Simulation summary

germanium-selenium-sulfur glass (42 at.% Ge, 23 at.% Se and 35 at.% S) | r2SCAN+rVV10 (remark: a learned potential made the glass; this method failed its lab check; its conductivities tend to be low) | Allen-Feldman thermal conductivity at room temperature 0.199 W m-1 K-1 | Dth at room temperature 0.135 mm²/s
germanium-antimony-sulfur glass (39 at.% Ge, 23 at.% Sb and 38 at.% S) | r2SCAN+rVV10 (remark: a learned potential made the glass; this method failed its lab check; its conductivities tend to be low) | Allen-Feldman thermal conductivity at room temperature 0.200 W m-1 K-1 | Dth at room temperature 0.135 mm²/s
antimony-sulfur glass (32 at.% Sb and 68 at.% S) | r2SCAN+rVV10 (remark: a learned potential made the glass; this method failed its lab check; its conductivities tend to be low) | Allen-Feldman thermal conductivity at room temperature 0.198 W m-1 K-1 | Dth at room temperature 0.140 mm²/s
Ta24Ga6.4O69.6 glass | r2SCAN+rVV10 (remark: a learned potential made the glass; this method failed its lab check; its conductivities tend to be low) | Allen-Feldman thermal conductivity at room temperature 0.665 W m-1 K-1 | Dth at room temperature 0.300 mm²/s
amorphous Zr57Mg29La14 oxide | r2SCAN+rVV10 (remark: a learned potential made the glass; this method failed its lab check; its conductivities tend to be low) | Allen-Feldman thermal conductivity at room temperature 0.960 W m-1 K-1 | Dth at room temperature 0.388 mm²/s
Al11.5Hf11.1Si9.3Sc3.9O64.1 glass | r2SCAN+rVV10 (remark: a learned potential made the glass; this method failed its lab check; its conductivities tend to be low) | Allen-Feldman thermal conductivity at room temperature 0.810 W m-1 K-1 | Dth at room temperature 0.354 mm²/s
indium-germanium-tellurium glass (13 at.% In, 47 at.% Ge and 40 at.% Te) | r2SCAN+rVV10 (remark: a learned potential made the glass; this method failed its lab check; its conductivities tend to be low) | Allen-Feldman thermal conductivity at room temperature 0.172 W m-1 K-1 | Dth at room temperature 0.126 mm²/s
SiC1.632 glass (2.567 g/cc) | r2SCAN+rVV10 (remark: a learned potential made the glass; this method failed its lab check; its conductivities tend to be low) | Allen-Feldman thermal conductivity at room temperature 1.16 W m-1 K-1 | Dth at room temperature 0.592 mm²/s
Si33.4Ca4.1O45.6N16.9 glass | r2SCAN+rVV10 (remark: a learned potential made the glass; this method failed its lab check; its conductivities tend to be low) | Allen-Feldman thermal conductivity at room temperature 0.952 W m-1 K-1 | Dth at room temperature 0.517 mm²/s
amorphous Ta52Hf48 oxide | r2SCAN+rVV10 (remark: a learned potential made the glass; this method failed its lab check; its conductivities tend to be low) | Allen-Feldman thermal conductivity at room temperature 0.750 W m-1 K-1 | Dth at room temperature 0.315 mm²/s
Hf20La7.3Si7.3O65.5 glass | r2SCAN+rVV10 (remark: a learned potential made the glass; this method failed its lab check; its conductivities tend to be low) | Allen-Feldman thermal conductivity at room temperature 0.715 W m-1 K-1 | Dth at room temperature 0.307 mm²/s
Al28.3Si7.1Ca3.9O60.6 glass | r2SCAN+rVV10 (remark: a learned potential made the glass; this method failed its lab check; its conductivities tend to be low) | Allen-Feldman thermal conductivity at room temperature 1.23 W m-1 K-1 | Dth at room temperature 0.542 mm²/s
amorphous Ge30Se70 | r2SCAN+rVV10 (remark: a learned potential made the glass; this method failed its lab check; its conductivities tend to be low) | Allen-Feldman thermal conductivity at room temperature 0.147 W m-1 K-1 | Dth at room temperature 0.119 mm²/s
Hf18.9Sr11.1Zr7O63 glass | r2SCAN+rVV10 (remark: a learned potential made the glass; this method failed its lab check; its conductivities tend to be low) | Allen-Feldman thermal conductivity at room temperature 0.716 W m-1 K-1 | Dth at room temperature 0.315 mm²/s
indium-silver-germanium-tellurium glass (12 at.% In, 5 at.% Ag, 17 at.% Ge and 66 at.% Te) | r2SCAN+rVV10 (remark: a learned potential made the glass; this method failed its lab check; its conductivities tend to be low) | Allen-Feldman thermal conductivity at room temperature 0.140 W m-1 K-1 | Dth at room temperature 0.115 mm²/s
Si23.1Sr15.4O61.5 glass | r2SCAN+rVV10 (remark: a learned potential made the glass; this method failed its lab check; its conductivities tend to be low) | Allen-Feldman thermal conductivity at room temperature 0.613 W m-1 K-1 | Dth at room temperature 0.319 mm²/s
amorphous Hf62Y38 oxynitride with 41% N | r2SCAN+rVV10 (remark: a learned potential made the glass; this method failed its lab check; its conductivities tend to be low) | Allen-Feldman thermal conductivity at room temperature 0.755 W m-1 K-1 | Dth at room temperature 0.330 mm²/s
germanium-antimony-tellurium-selenium glass (31 at.% Ge, 37 at.% Sb, 27 at.% Te and 5 at.% Se) | r2SCAN+rVV10 (remark: a learned potential made the glass; this method failed its lab check; its conductivities tend to be low) | Allen-Feldman thermal conductivity at room temperature 0.160 W m-1 K-1 | Dth at room temperature 0.123 mm²/s
amorphous Zr0.51Ba0.28Ti0.21O1.72 | r2SCAN+rVV10 (remark: a learned potential made the glass; this method failed its lab check; its conductivities tend to be low) | Allen-Feldman thermal conductivity at room temperature 0.734 W m-1 K-1 | Dth at room temperature 0.336 mm²/s
amorphous Zr73Si27 oxide | r2SCAN+rVV10 (remark: a learned potential made the glass; this method failed its lab check; its conductivities tend to be low) | Allen-Feldman thermal conductivity at room temperature 0.921 W m-1 K-1 | Dth at room temperature 0.392 mm²/s
Si27Y10.5O48.1N14.4 glass | r2SCAN+rVV10 (remark: a learned potential made the glass; this method failed its lab check; its conductivities tend to be low) | Allen-Feldman thermal conductivity at room temperature 0.801 W m-1 K-1 | Dth at room temperature 0.395 mm²/s
Zn26.5W7.9Ge5.1O60.5 glass | r2SCAN+rVV10 (remark: a learned potential made the glass; this method failed its lab check; its conductivities tend to be low) | Allen-Feldman thermal conductivity at room temperature 0.614 W m-1 K-1 | Dth at room temperature 0.252 mm²/s
Al20Bi20O60 glass | r2SCAN+rVV10 (remark: a learned potential made the glass; this method failed its lab check; its conductivities tend to be low) | Allen-Feldman thermal conductivity at room temperature 0.593 W m-1 K-1 | Dth at room temperature 0.285 mm²/s
Hf16.7Zr10.3Si6.3O66.7 glass | r2SCAN+rVV10 (remark: a learned potential made the glass; this method failed its lab check; its conductivities tend to be low) | Allen-Feldman thermal conductivity at room temperature 0.804 W m-1 K-1 | Dth at room temperature 0.331 mm²/s
Al20Si11B6.8O62.2 glass | r2SCAN+rVV10 (remark: a learned potential made the glass; this method failed its lab check; its conductivities tend to be low) | Allen-Feldman thermal conductivity at room temperature 0.980 W m-1 K-1 | Dth at room temperature 0.483 mm²/s
Y36.7Hf2.8O60.6 glass | r2SCAN+rVV10 (remark: a learned potential made the glass; this method failed its lab check; its conductivities tend to be low) | Allen-Feldman thermal conductivity at room temperature 0.932 W m-1 K-1 | Dth at room temperature 0.398 mm²/s
Si13.4Al11.6Hf10.2O64.7 glass | r2SCAN+rVV10 (remark: a learned potential made the glass; this method failed its lab check; its conductivities tend to be low) | Allen-Feldman thermal conductivity at room temperature 0.781 W m-1 K-1 | Dth at room temperature 0.358 mm²/s
Al20.6Hf14.3Ti1.8O63.2 glass | r2SCAN+rVV10 (remark: a learned potential made the glass; this method failed its lab check; its conductivities tend to be low) | Allen-Feldman thermal conductivity at room temperature 0.927 W m-1 K-1 | Dth at room temperature 0.368 mm²/s
amorphous Ga20Ge18S62 | r2SCAN+rVV10 (remark: a learned potential made the glass; this method failed its lab check; its conductivities tend to be low) | Allen-Feldman thermal conductivity at room temperature 0.269 W m-1 K-1 | Dth at room temperature 0.181 mm²/s
SiB3 glass (2.494 g/cc) | r2SCAN+rVV10 (remark: a learned potential made the glass; this method failed its lab check; its conductivities tend to be low) | Allen-Feldman thermal conductivity at room temperature 1.03 W m-1 K-1 | Dth at room temperature 0.427 mm²/s
Al16Hf12.3W5.8O65.9 glass | r2SCAN+rVV10 (remark: a learned potential made the glass; this method failed its lab check; its conductivities tend to be low) | Allen-Feldman thermal conductivity at room temperature 0.765 W m-1 K-1 | Dth at room temperature 0.326 mm²/s
In28.7Al5.1Sn3.1Ga2.4O60.6 glass | r2SCAN+rVV10 (remark: a learned potential made the glass; this method failed its lab check; its conductivities tend to be low) | Allen-Feldman thermal conductivity at room temperature 0.774 W m-1 K-1 | Dth at room temperature 0.312 mm²/s